rhombohedral LaOF, hole trapped by its own lattice distortion; r²SCAN; trapping energy 0.61 eV; level above valence band 2.17 eV; distortion energy 1.56 eV; hopping barrier 0.14 eV
MgSn2O3 in Pnma, self-trapped hole; r²SCAN (remark: no self-trapped carrier was found); trapping energy 0.00 eV
CdInPSe in R3m, hole trapped by its own lattice distortion; r2SCAN+rVV10 (remark: no self-trapped carrier was found); trapping energy 0.00 eV
CsErZnSe3 in Cmcm, excess electron self-trapped as a small polaron; r2SCAN+rVV10 (remark: no self-trapped carrier was found); trapping energy 0.00 eV
MgScGaO4 in Imma, excess electron self-trapped as a small polaron; r²SCAN (remark: no self-trapped carrier was found); trapping energy 0.00 eV
Ag2TeS3 in Cc, self-trapped hole; r²SCAN (remark: no self-trapped carrier was found); trapping energy 0.00 eV
Sn2O(SO4) in P-421c, excess electron self-trapped as a small polaron; r²SCAN; trapping energy 0.81 eV; level below conduction band 2.50 eV; distortion energy 1.69 eV
Cu2TiSe3 in C2/m, excess electron self-trapped as a small polaron; r²SCAN (remark: no self-trapped carrier was found); trapping energy 0.00 eV